DFT results

| compound | space group | system | functional | remark | result |
|---|---|---|---|---|---|
| Sc₄Sb₂N | I4/mmm, no. 139 | - | r2SCAN meta-GGA | - | 3d-projected local density of states at the Fermi level per eV per scandium atom 1.17; 5s-projected local density of states at the Fermi level per eV per antimony atom 0.006; 5p-projected local density of states at the Fermi level per eV per antimony atom 0.10; 2p-projected local density of states at the Fermi level per eV per nitrogen atom 0.071 |
| CuAlGe₂P₄ | I4̄2m, no. 121 | - | HSE06+D3 | - | static dielectric constant κ 11.9 |
| Au5Zn3 | P4/mmm | +1% biaxial strain in the (001) plane | MS-PBEl | - | near-Fermi-level density of states (DOS, window half-width ≈ 0.2 eV) 0.231 states/eV per atom |
| hexagonal GaN(101̄0)/orthorhombic FeP₂(010) | - | - | r2SCAN+rVV10 with HSE06 band edges | - | VBO (film − the substrate) -1.21 eV; CBO (film − the substrate) 0.372 eV |
| C₂₂H₁₄Br₂N₂ | Pnc2, no. 30 | - | r2SCAN+rVV10 | - | volume per atom 11.0 Å³ per atom |
| MnIr3 | C2/m | - | r2SCAN meta-GGA | - | 3d-projected local density of states at the Fermi level per eV per manganese atom 0.46; 5d-projected local density of states at the Fermi level per eV per iridium atom 0.69 |
| Ca₃Zn₄Ga₂ | C2/m, no. 12 | - | r2SCAN meta-GGA | - | real part of the dielectric function at 633 nm -13; ε2 at 633 nm 14 |
| Zr6Mn2FeRh3 | Cmmm | - | OFR2 | doubtful: it includes the strain energy of another functional's geometry | ΔE_mix vs. P4/mmm Zr₂MnRh and P4/mmm Zr₂FeRh 11.10 meV atom⁻¹ |